Computed values

Crystal, Symmetry, Method, Elastic Debye temperature [K]
Al5NP3As, Imm2, GFN1-xTB (tight binding), 435.3
HfRh2Cu, P4/mmm, PBEsol, 372.0
CuCd2ScTe4, I-42m, PBEsol, 150.5
Ca2C4N4SeS3, P1, MACE-MPA-0+D3(BJ) (machine-learned potential), 289.5
MgAt2, I-42d, HISS, 71.67
ZrZnGa2, P4/mmm, PBEsol, 401.9
Mg3HgO4, Pmm2, PBEsol, 279.5
Ta3Nb2C5, Immm, PBEsol, 644.5
Ta2O5, C2/m, PBEsol, 260.9
W2Re, Cmmm, PBEsol, 371.4
CdHg3Se3Te, Cm, Stillinger-Weber (force field), 172.2